Compound	Space group	Theory	Remark	Result
Sr-Ca-Au-Ag compound Sr3CaAu6Ag2	No. 22	r²SCAN	-	unit-cell volume (48 atoms) 1196 Å³
Ga2PSb	P-4m2	GGA-PBEsol	-	unit cell volume 96.29 Å³; number of atoms in the cell 4; volume per atom 24.07 Å³
BeH2	I-4m2	r²SCAN	-	volume of the unit cell 206.4 Å³; number of formula units Z 8; volume per atom 8.600 Å³
yttrium ruthenium phosphide YRu2P2	No. 139	SevenNet-0 (machine-learned potential)	-	volume of the unit cell (Z = 2) 158.4 Å³
Cd2Sn2AsP3	C2	PET-MAD-S 1.6 (machine-learned potential)	-	unit cell volume 419.0 Å³; number of formula units Z 2; volume per atom 26.19 Å³
rubidium iron fluoride RbFeF4	No. 123	r2SCAN+U	-	unit-cell volume 97.14 Å³; number of formula units Z 1
Fe-Co-Pd-Cu compound FeCoPdCu	No. 47	EAM (force field)	doubtful: it relaxed to a cell whose proportions differ from the given one's by over 8%	unit cell volume (Z = 1) 50.10 Å³; volume per atom 12.53 Å³
SbSeI	No. 156	PET-OMAD-S+D3(BJ) (machine-learned potential)	-	unit-cell volume (Z = 1) 88.77 Å³
LiAgIn2S4	I-4	AM05	-	volume of the unit cell (16 atoms) 375.7 Å³
Zr2Pd7	C2/m	GGA-PBEsol	-	conventional cell volume (Z = 2) 290.0 Å³
cobalt platinum nickel silicide CoPtNi2Si4	No. 11	GGA-PBE	-	unit-cell volume 206.6 Å³; number of formula units Z 2; volume per atom 12.91 Å³
ZnCd3Se4	Cm	PET-OMAD-S (machine-learned potential)	-	unit-cell volume (16 atoms) 426.1 Å³
RbHTe	No. 99	r²SCAN	-	cell volume V (3 atoms) 95.91 Å³
Ba4SiSb4	No. 137	r²SCAN	-	unit cell volume 715.7 Å³; number of formula units Z 2
Cd3Mn2O5	C2/m	r2SCAN+U	-	unit-cell volume (Z = 2) 245.6 Å³
scandium boride ScB	No. 141	r²SCAN	-	unit-cell volume (Z = 8) 234.9 Å³
Ga-Au-Sn compound Ga2Au2Sn	No. 156	GGA-PBEsol	-	volume of the conventional unit cell (Z = 1) 104.6 Å³
Pr3Pt3Sb4	I-43d	r²SCAN	-	cell volume (40 atoms) 997.2 Å³
W2MoSi6	Fmmm	GGA-PBEsol	-	conventional cell volume (36 atoms) 479.5 Å³; volume per atom 13.32 Å³
SrBi2O6	P-31m	GGA-PBEsol	-	unit-cell volume (Z = 1) 143.6 Å³
Nb2GeAs	No. 187	r²SCAN	-	volume of the unit cell (Z = 1) 69.84 Å³; volume per atom 17.46 Å³
barium magnesium copper arsenide Ba3Mg2Cu2As4	No. 164	r²SCAN	-	volume of the conventional unit cell (11 atoms) 285.2 Å³
chromium rhenium oxide CrRe2O9	No. 123	GGA-PBEsol	-	cell volume 154.0 Å³; number of atoms in the cell 12
aluminum oxide Al2O3	No. 160	GGA-PBEsol	-	conventional cell volume (hexagonal axes) 136.4 Å³; number of formula units Z 3